When Cu(HSeO3)2·2H2O in P21/c is calculated with r²SCAN+rVV10, the unit-cell volume is 341.4 Å³, the number of atoms in the cell is 34 and the volume per atom is 10.04 Å³.
We ran AM05 on Al$_2$O$_4$Sr in #5 and found that its unit-cell volume (Z = 4) is 389.3 Å³.
We ran rev-vdW-DF2 on WMoS4 in P-6m2 and found that its unit-cell volume is 107.7 Å³ and its number of atoms in the cell is 6.
We ran DFT-PBEsol on RbZn4As3 in P4/mmm and found that its unit-cell volume is 174.5 Å³ and its number of atoms in the cell is 8.
When Co$_4$Ni$_4$Ti in #139 is calculated with EAM (force field), the unit-cell volume (Z = 2) is 209.2 Å³.
We ran DFT-r2SCAN on ScGe2 in Cmcm and found that its unit-cell volume is 220.6 Å³, its number of formula units Z is 4 and its volume per atom is 18.39 Å³.
We ran DFT-r2SCAN on CrNSiTh in #129 and found that its unit-cell volume is 148.3 Å³ and its number of atoms in the cell is 8.
We ran DFT-r2SCAN on rhombohedral Mg2NPb in R-3m and found that its unit-cell volume (hexagonal axes) is 210.5 Å³ and its number of atoms in the cell is 12.